DFT results

beta-LiAsSe2 was studied in r²SCAN, where its cell volume (16 atoms) equals 362.7 Å³.
D022 Pt3Ta in I4/mmm, #139 was studied in EAM (force field), where its unit cell volume (Z = 2) equals 127.7 Å³.
Within HSE06+D3, SnNiGe2As4 in I-42m, #121 is found to have a cell volume (Z = 2) of 354.7 Å³.
Al3InP2As2 in P-4m2, #115 was studied in GFN1-xTB (tight binding), where its unit cell volume equals 183.2 Å³ and its number of atoms in the cell equals 8.
Within PBE, Zr2HfCN2 in Immm, #71 is found to have a unit cell volume of 147.6 Å³ and a number of atoms in the cell of 12.
SnNiIn in F-43m, #216 was studied in PBEsol, where its unit-cell volume (Z = 4) equals 231.5 Å³.
GaLiGe in P6_3mc, #186 was studied in r2SCAN+rVV10, where its unit-cell volume (Z = 2) equals 101.2 Å³.
Within Stillinger-Weber (force field), ZnCd3S2Te2 in Pm, #6 is found to have a volume of the conventional unit cell of 222.8 Å³ and a number of formula units Z of 1.
Within r2SCAN+rVV10, InDyI3Br in P2_1/c, #14 is found to have a unit cell volume (24 atoms) of 1024 Å³.
Within LDA, ZrSe2 in R3m, #160 is found to have a cell volume (hexagonal axes) of 213.1 Å³, a number of formula units Z of 3 and a volume per atom of 23.68 Å³.
In4PAs2Sb in Amm2, #38 was studied in PBEsol, where its unit cell volume equals 463.9 Å³ and its number of formula units Z equals 2.
Within AM05, rock-salt InN in Fm-3m, #225 is found to have a unit cell volume (8 atoms) of 100.1 Å³.
Within r2SCAN+rVV10, K2TlBr3 in Immm is found to have a unit-cell volume of 424.0 Å³ and a number of formula units Z of 2.
GaAgSc2 in Fm-3m, #225 was studied in r²SCAN, where its cell volume V equals 310.6 Å³ and its number of atoms in the cell equals 16.
TiGaBiS5 in Pna2_1, #33 was studied in r2SCAN+rVV10, where its cell volume V equals 699.8 Å³ and its number of atoms in the cell equals 32.
Within r²SCAN, SrVO6P in P2_1/c, #14 is found to have a conventional cell volume of 456.8 Å³, a number of formula units Z of 4 and a volume per atom of 12.69 Å³.
HfSiS in P4/nmm, #129 was studied in PBE+D3(BJ), where its unit cell volume equals 97.02 Å³, its number of atoms in the cell equals 6 and its volume per atom equals 16.17 Å³.
Within PET-OMat-S (machine-learned potential), CoSi2 in Cmce, #64 is found to have a unit-cell volume of 301.2 Å³, a number of atoms in the cell of 24 and a volume per atom of 12.55 Å³.
Within r²SCAN, Sn4Rh2Ba3 in C2/m, #12 is found to have a unit cell volume of 542.2 Å³, a number of atoms in the cell of 18 and a volume per atom of 30.12 Å³.
Within PET-OMat-S (machine-learned potential), NbKNaSe2 in P3m1, #156 is found to have a unit cell volume of 136.9 Å³ and a number of atoms in the cell of 5.
Within SevenNet-0 (machine-learned potential), rutile TiO2 in P4_2/mnm, #136 is found to have a unit cell volume of 64.21 Å³, a number of atoms in the cell of 6 and a volume per atom of 10.70 Å³.
Cd5Se4Te in R3m was studied in r²SCAN, where its conventional cell volume (hexagonal axes, 30 atoms) equals 903.5 Å³.
tetradymite-type Sb2SeTe2 was studied in rev-vdW-DF2, where its conventional cell volume (hexagonal axes, Z = 3) equals 462.5 Å³.
ZnTa3B8 in P6/mmm was studied in PBEsol, where its cell volume (12 atoms) equals 109.8 Å³.